Computed values

SrBiCoRuO6 (space group Pc) | r2SCAN+U | mean spins with what they induce (Co): 3 μB | mean spins with what they induce (Ru): 3 μB
tetragonal MnRhSnO$_{6}$ (space group P4$_{2}$nm) | r²SCAN | mean spins with what they induce (Mn): 2.89 μB | mean spins with what they induce (Rh): 0.90 μB
LaFePoO6 (space group P-31c) | r2SCAN+U | mean spins with what they induce (Fe): 5 μB
cubic NbMnFeSn (space group F$\bar{4}$3m) | r²SCAN (remark: With all its spins parallel, the crystal lies 14 meV per spin above this order in r2SCAN, which is far less than in the model. So its spins don't follow the model, and none of these values can be relied on) | mean spins with what they induce (Mn): 2.16 μB | mean spins with what they induce (Fe): 1.85 μB
monoclinic ZnVTeO$_{6}$ (space group C2/c) | r²SCAN | mean spins with what they induce (V): 1 μB
Ba2RuF8 (space group C2/m) | r²SCAN | mean spins with what they induce (Ru): 2 μB
orthorhombic ZrZnAl (space group Imma) | r²SCAN | mean spins with what they induce (Zr): 0.55 μB
FeRuS2 (space group P-4m2) | r²SCAN | mean spins with what they induce (Fe): 1.89 μB
TlGd(CO3)2 (space group C2/c) | r²SCAN | mean spins with what they induce (Gd): 7 μB
monoclinic CsZnCrSe$_{3}$ (space group P2$_{1}$/m) | r2SCAN+rVV10 | mean spins with what they induce (Cr): 3 μB
HoCrTeO6 (space group P-31c) | r2SCAN+U | mean spins with what they induce (Cr): 3 μB
monoclinic BaCo(SeO$_{3}$)$_{2}$ (space group C2/c) | r2SCAN+U | mean spins with what they induce (Co): 3 μB
cubic Ra$_{2}$AcOsO$_{6}$ (space group Fm$\bar{3}$m) | r²SCAN | mean spins with what they induce (Os): 2.89 μB
monoclinic CsCrP$_{2}$Se$_{3}$S$_{4}$ (space group C2) | r2SCAN+rVV10 | mean spins with what they induce (Cr): 3 μB
tetragonal KFeCl$_{2}$F (space group P4/mmm) | r2SCAN+U | mean spins with what they induce (Fe): 4 μB
tetragonal Cs$_{4}$Mn$_{2}$PdF$_{12}$ (space group I4$_{1}$/amd) | r2SCAN+U | mean spins with what they induce (Mn): 4 μB